| crystal | space group | system | measured | theory | result |
|---|---|---|---|---|---|
| Co₂Te₃Se | C2/m | - | - | r2SCAN+rVV10 | reflectance dip wavelength 690 nm; reflectivity at the bottom of the spectral dip 49 % |
| tetragonal sodium cobalt diphosphate | - | - | - | r2SCAN+U | energy above the convex hull 11 meV/atom; density 3.01 g/cm³ |
| Ca2Mg2As2O | I4/mmm | - | - | r2SCAN + SOC | intrinsic conductivity normalised by the relaxation time τ at 900 K 0.0020 ×10¹⁸ per Ω m s |
| KAlSn2F8 | P-1 | - | - | r2SCAN + SOC | SOC-corrected r2SCAN band gap 4.29 eV |
| P-phase copper(I) tetrathiomolybdate | - | hole-type charge carriers | - | HSE06 + SOC | thermopower S with 1e+18 carriers/cm³ at 600 K 697 uV/K; thermopower S with 1e+19 carriers/cm³ at 600 K 499 uV/K; thermopower S with 1e+20 carriers/cm³ at 600 K 306 uV/K; thermopower S with 1e+21 carriers/cm³ at 600 K 139 uV/K |
| tetragonal calcium titanium trioxide | I4/mcm | uniaxial ε_[110] = +1.5%, ε_⊥ = 0 | unstrained CaTiO3 (orthorhombic perovskite, Pnma): smallest direct gap 3.5 eV (Gamma-Gamma, approximate) | evGW0@r2SCAN | calculated lowest direct band-gap energy E_dir 4.345 eV |
| TiCo3Ga2 | P-3m1 | - | - | r²SCAN | Ti 3d projected DOS at the Fermi level (states/eV per Ti atom) 0.29; Co 3d projected DOS at the Fermi level (states/eV per Co atom) 0.28; Ga 4s projected DOS at the Fermi level (states/eV per Ga atom) 0.014; Ga 4p projected DOS at the Fermi level (states/eV per Ga atom) 0.12 |
| BeK₂Si₄ | F-43m | - | - | r²SCAN | ΔH_f 0.00 eV atom⁻¹ |